Calculated properties

## rhombohedral Ga4CdSb4Se in R3m, No. 160, v_Se defect
r2SCAN+rVV10 with HSE06 band edges results
emission FWHM at room temperature for hole capture in charge state -1: 0.30 eV

## La2MgPtSe5 in Pnma
r2SCAN+rVV10 results
average volume per atom: 23.5 Å^3/atom

## tetragonal TaCu2LaRa2O8 in P4/mmm, No. 123
DFT-r2SCAN results
net spin moment: 0.00 Bohr magnetons per atom

## tetragonal Sn3AuK in I4mm, No. 107
DFT-r2SCAN results
unscreened Drude ħω_p: 4.80 eV
minimum unscreened ħω_p over polarizations: 3.11 eV
lowest plasmon energy: 11.48 eV
solar absorptance αs (opaque): 41 %
daylight transmission at 10 nm thickness: 29 %
width of the hyperbolic frequency range: 0.00 eV

## monoclinic C11H11NO2 in P21, No. 4
r2SCAN+rVV10 results
average volume per atom: 8.8 Å^3/atom

## rhombohedral SnTl2SrCl6 in R3, No. 146, neutral v_Tl defect (site 2 of 2), 30-atom cell
DFT-HSE06 results
theoretical largest Eg near the Fermi energy: 2.599 eV
theoretical energy gap between occupied and unoccupied states: 0.952 eV
net spin magnetization integrated over the cell: 1 μB
largest atomic spin magnetic moment: 0.310 μB

## Ag3Ga2AlSe6 in I-4, at 300 K
DFT-r2SCAN results
lattice thermal conductivity along the a axis: 0.75 W m⁻¹ K⁻¹
phonon thermal conductivity along b: 0.75 W m⁻¹ K⁻¹
phonon thermal conductivity parallel to c: 0.66 W m⁻¹ K⁻¹

## β-trisilicon tetranitride, (v_N + v_Si) complex
DFT-HSE06 results
total magnetic moment in charge state +1: 2 μB
total magnetic moment in charge state 0: 1 μB
total magnetic moment in charge state -1: 0 μB
total magnetic moment in charge state -3: 0 μB

## monoclinic Ge2SiSe6 in C2/c, No. 15
r2SCAN and r2SCAN+rVV10 results
maximum polar LO phonon wavenumber: 481 cm-1

## Sr5Te4S in I4/mmm, holes
r2SCAN with spin–orbit coupling results
maximum PF/τ at room temperature: 3.0 ×10¹⁰ W/(m K² s)
maximum PF/τ at 600 K: 8.9 ×10¹⁰ W/(m K² s)
maximum PF/τ at 900 K: 17 ×10¹⁰ W/(m K² s)

## monoclinic SnIn4O8 in C2/m, No. 12, -0.8% uniaxial strain along [001]
DFT-PBEsol results
frequency of the lowest Γ-point optical mode (negative values denote imaginary frequencies): 60.90 cm-1

## Mg8PdZn2 in C2/m
DFT-r2SCAN results
modulus of elasticity in shear: 29.7 GPa
E: 74.5 GPa
Poisson's ratio: 0.25
mass per unit volume: 3.36 g/cm3
bulk modulus under hydrostatic loading: 49.9 GPa
elastic anisotropy (universal index): 0.78

## baddeleyite (zirconium oxide), v_Zr defect
DFT-HSE06 results
remark: v_Zr can rearrange into a lower defect
metastable transition level ε(-2/-3) measured from the VBM: 2.27 eV
metastable transition level ε(-2/-3) measured down from the CBM: 2.93 eV
metastable transition level ε(-3/-4) measured from the VBM: 1.73 eV
metastable transition level ε(-3/-4) measured down from the CBM: 3.48 eV

## monoclinic ScY2LaSb4 in P2/m, No. 10
r2SCAN+rVV10 results
unscreened plasma frequency: 1.81 eV
rms band velocity at the Fermi level: 5.69 ×10⁵ m/s
product of resistivity and mean free path: 88.8 ×10⁻¹⁶ Ω m²
minimum plasma energy ħω_p: 1.70 eV
largest principal plasma frequency: 1.99 eV
resistivity scaling figure of merit ρλ for the best axis: 74.9 ×10⁻¹⁶ Ω m²

## La2Ir3Al5 in Ibam
DFT-r2SCAN results
formation energy: -0.88 eV atom⁻¹

## stephanite (Ag5SbS4)
DFT-r2SCAN results
formation energy: -0.18 eV atom⁻¹